Calculated properties

Task: estimate the DFT (r2SCAN) result for V2WMn3 in P4/mmm.
Answer: states at the Fermi level 0.69 per eV per atom

Task: estimate the DFT (r2SCAN) result for Y8AsP3Se4 in R-3m.
Answer: states at the Fermi level 0.36 per eV per atom